DFT results

| compound | symmetry | theory | result |
|---|---|---|---|
| BaOsP2O8 | C2/m, #12 | r2SCAN | effective mass of electrons at an angle of 2° to the crystallographic a axis 5.0 m_e; m_e* along b 12 m_e; m_e* at 2° from the ab-plane normal 27 m_e |
| Rb5PTe | P4/mmm, #123 | r2SCAN+rVV10 | in-plane (ab) electron effective mass 0.22 m_e; electron effective mass along the c axis 0.25 m_e |
| RuCu2O5 | P4mm, #99 | r2SCAN+rVV10 | in-plane (ab) electron effective mass 0.73 m_e; electron effective mass along the c axis 44 m_e |
| GdKO2 | R-3m, #166 | r2SCAN | in-plane (ab) electron effective mass 0.84 m_e; electron effective mass along the c axis 0.74 m_e |
| AcZnCsF6 | Imma, #74 | r2SCAN | conduction-band effective mass along a 0.48 m_e; electron effective mass along the c axis 0.50 m_e; m_e* along b 0.51 m_e |
| V4MnS8 | P6_3/mmc, #194 | r2SCAN | in-plane (ab) electron effective mass 1.5 m_e; electron effective mass along the c axis 0.84 m_e |
| CaAgTl2Cl5 | Cmc2_1, #36 | r2SCAN+rVV10 | conduction-band effective mass along a 0.36 m_e; electron effective mass along the c axis 0.65 m_e; m_e* along b 38 m_e |
| BiRb3Sb2O6 | P-3m1, #164 | r2SCAN | in-plane (ab) electron effective mass 0.39 m_e; electron effective mass along the c axis 0.61 m_e |
| FrAuS2 | Cmcm | r2SCAN+rVV10 | electron effective mass along the c axis 0.32 m_e; m_e* along b 2.5 m_e; conduction-band effective mass along a 2.7 m_e |
| Y2PoSe2 | Immm, #71 | r2SCAN+rVV10 | conduction-band effective mass along a 0.38 m_e; electron effective mass along the c axis 0.47 m_e; m_e* along b 0.74 m_e |
| PuPaRbO6 | Imma, #74 | r2SCAN | conduction-band effective mass along a 2.3 m_e; electron effective mass along the c axis 20 m_e; m_e* along b 39 m_e |
| GaNaRb2As2 | Ibam, #72 | r2SCAN+rVV10 | electron effective mass along the c axis 0.15 m_e; conduction-band effective mass along a 0.16 m_e; m_e* along b 0.18 m_e |
| BaPtIrO6 | P312 | r2SCAN | in-plane (ab) electron effective mass 5.0 m_e |
| USr2RbSe5 | Immm, #71 | r2SCAN+rVV10 | conduction-band effective mass along a 3.6 m_e; electron effective mass along the c axis 5.3 m_e; m_e* along b 11 m_e |
| C3H7N2NaO5 | P2_12_12_1, #19 | r2SCAN+rVV10 | m_e* along b 3.8 m_e; conduction-band effective mass along a 4.0 m_e |
| Ag2BaTe2 | Pnma, #62 | r2SCAN+rVV10 | m_e* along b 0.21 m_e; conduction-band effective mass along a 1.3 m_e; electron effective mass along the c axis 1.4 m_e |
| LiKGeCl4 | P2_1/m, #11 | r2SCAN+rVV10 | conduction-band effective mass along a 0.29 m_e; m_e* along b 13 m_e |
| In2SrTe2Se2 | Cccm, #66 | r2SCAN+rVV10 | conduction-band effective mass along a 0.24 m_e; electron effective mass along the c axis 0.82 m_e; m_e* along b 3.0 m_e |
| YCrW2O8 | P2/c | r2SCAN+U | electron m* at 25° relative to [101] 1.2 m_e; electron m* at 17° relative to [10−1] 1.6 m_e; m_e* along b 2.0 m_e |
| CuSe3I | R-3m, #166 | r2SCAN+rVV10 | in-plane (ab) electron effective mass 0.44 m_e; electron effective mass along the c axis 0.58 m_e |
| Sr2ZnO2BrCl | I4mm | r2SCAN | in-plane (ab) electron effective mass 0.33 m_e; electron effective mass along the c axis 0.70 m_e |
| C14H12N2O4S | P2_1, #4 | r2SCAN+rVV10 | m_e* along b 2.9 m_e |
| C4H7N9 | P21/c | r2SCAN+rVV10 | effective mass of electrons at an angle of 6° to the crystallographic a axis 5.3 m_e; m_e* along b 7.4 m_e; m_e* at 6° from the ab-plane normal 10 m_e |
| FrBrF4 | Immm, #71 | r2SCAN | conduction-band effective mass along a 3.5 m_e; electron effective mass along the c axis 3.8 m_e; m_e* along b 6.5 m_e |
| C5H6N4OS | C2/c, #15 | r2SCAN+rVV10 | electron m* at 14° relative to [10−1] 1.5 m_e; m_e* at 20° from the ab-plane normal 3.5 m_e; m_e* along b 5.0 m_e |
| TiTl2BrCl5 | I4mm, #107 | r2SCAN+rVV10 | in-plane (ab) electron effective mass 2.6 m_e; electron effective mass along the c axis 1.6 m_e |
| BaAgRb2Cl5 | Cmc2_1, #36 | r2SCAN+rVV10 | conduction-band effective mass along a 0.38 m_e; electron effective mass along the c axis 0.49 m_e; m_e* along b 0.61 m_e |
| Cs2V2O6·H2O | Pbcm, #57 | r2SCAN | electron effective mass along the c axis 2.6 m_e |
| GaSI | Pca2_1, #29 | r2SCAN+rVV10 | electron effective mass along the c axis 0.37 m_e; m_e* along b 0.59 m_e; conduction-band effective mass along a 0.76 m_e |
| Sc(NO3)3·5H2O | P-1, #2 | r2SCAN+rVV10 | electron m* at 22° relative to [10−1] 44 m_e |